Computed values

formula; symmetry; case; theory; result
Sn2Sb2O5; Cmc21; -; r2SCAN+rVV10; volume per atom 15.3 Å³ per atom
RbLiPdF6; P312; -; r²SCAN; "mean atoms-in-molecules (AIM) charge on Rb 0.94 e; mean atoms-in-molecules (AIM) charge on Li 0.92 e; mean atoms-in-molecules (AIM) charge on Pd 1.89 e; mean atoms-in-molecules (AIM) charge on F -0.63 e"
BaSbTe3; P212121; -; HSE06; theoretical minimum direct band gap 1.13 eV
CaLa2Pd4Ga3; P-4m2; -; r²SCAN; "unscreened intraband plasma energy 3.56 eV; lowest of the three principal unscreened plasma energies 2.30 eV; lowest-energy plasmon 11.38 eV; plasmonic figure of merit −ε′/ε″ at 633 nm 0.26; percentage of solar radiation absorbed by an opaque slab 40 %; T_lum (film thickness 10 nm) 36 %"
Ag2Zn2AlGaTe6; P1; -; PBEsol; lowest zone-center optical phonon frequency (negative if imaginary) 32.38 cm⁻¹
Na4As3; Cmcm; -; r2SCAN+rVV10; "crystal density 3.17 g/cm^3; energy relative to competing phases 5 meV/atom; E_coh 2.47 eV atom⁻¹; DOS at the Fermi level 0.15 per eV per atom"
tetragonal SrWO4; -; on the r2SCAN structure; HSE06 with spin-orbit coupling; theoretical minimum direct band gap 6.03 eV
RbNa2SbS4; I-42m; -; r2SCAN+rVV10; S 3p-band center vs. VBM (occupied states) -1.19 eV